Calculated properties

With DFT-r2SCAN, we obtain for Ca2Ga4Se5S3 (space group P1) a mean separation ⟨d⟩ between selenium and its 2 closest neighbors of 2.416 Å.